DFT results

BiNi2BP2O10 [P21/m] by r2SCAN+U => stiffness coefficient c11 196 GPa, stiffness coefficient c12 71.7 GPa, stiffness coefficient c13 75.5 GPa, stiffness coefficient c22 240 GPa, stiffness coefficient c23 72.5 GPa, stiffness coefficient c33 223 GPa
C6H10CuN8O6 [P-1] by r2SCAN+rVV10 => stiffness coefficient c45 5.8 GPa, stiffness coefficient c46 -5.2 GPa, stiffness coefficient c56 2.0 GPa
TaNb7 [I4/mmm] by r2SCAN => stiffness coefficient c11 216 GPa, stiffness coefficient c12 176 GPa, stiffness coefficient c13 141 GPa, stiffness coefficient c33 254 GPa, stiffness coefficient c44 17.8 GPa, stiffness coefficient c66 58.4 GPa
Ca2Zn5Ga [Cmcm] by r2SCAN => stiffness coefficient c44 18.7 GPa, stiffness coefficient c55 35.2 GPa, stiffness coefficient c66 27.8 GPa
La2Ru2In3 [P-1] by r2SCAN => stiffness coefficient c24 0.6 GPa, stiffness coefficient c25 -2.5 GPa, stiffness coefficient c26 19.2 GPa, stiffness coefficient c34 12.1 GPa, stiffness coefficient c35 -4.0 GPa, stiffness coefficient c36 5.9 GPa
LaMgCu2Zn [I-4m2] by r2SCAN => stiffness coefficient c11 80.5 GPa, stiffness coefficient c12 61.0 GPa, stiffness coefficient c13 59.8 GPa, stiffness coefficient c33 100 GPa, stiffness coefficient c44 32.0 GPa, stiffness coefficient c66 21.5 GPa
MgIrSi [Pnma] by r2SCAN => stiffness coefficient c11 244 GPa, stiffness coefficient c12 76.7 GPa, stiffness coefficient c13 108 GPa, stiffness coefficient c22 275 GPa, stiffness coefficient c23 142 GPa, stiffness coefficient c33 289 GPa
Ag6SbF12 [R-3] by r2SCAN => stiffness coefficient c15 0.0 GPa